Calculated properties

compound & space group & functional & magnetic moment [μB per atom] \\
\hline
SrRh3Sb2 & P6/mmm & r2SCAN & 0.0 \\